{"compound": "Ag6OsF12", "space_group": "R-3", "system": "recoil-free γ-ray resonance absorption by osmium-189", "method": "DFT (r2SCAN)", "isomer shift δ at the Os site referred to the iridium-189 source [mm/s]": 0.52}
{"compound": "Tl2OsBr4F2", "space_group": "C2/m", "system": "recoil-free γ-ray resonance absorption by osmium-189", "method": "r²SCAN+rVV10", "isomer shift δ at the Os site referred to the iridium-189 source [mm/s]": 0.97}
{"compound": "osmium diselenide", "space_group": "C2/m", "system": "recoil-free γ-ray resonance absorption by osmium-189", "method": "r²SCAN+rVV10", "isomer shift δ at the Os site referred to the iridium-189 source [mm/s]": 0.56}
{"compound": "Y6OsI10", "space_group": "P-1", "system": "recoil-free γ-ray resonance absorption by osmium-189", "method": "r²SCAN+rVV10", "isomer shift δ at the Os site referred to the iridium-189 source [mm/s]": -2.86}
{"compound": "LiYb2OsO6", "space_group": "P21/c", "system": "recoil-free γ-ray resonance absorption by osmium-189", "method": "DFT (r2SCAN)", "isomer shift δ at the Os site referred to the iridium-189 source [mm/s]": -0.46}
{"compound": "CaOs2P2", "space_group": "I4/mmm", "system": "recoil-free γ-ray resonance absorption by osmium-189", "method": "DFT (r2SCAN)", "isomer shift δ at the Os site referred to the iridium-189 source [mm/s]": 0.77}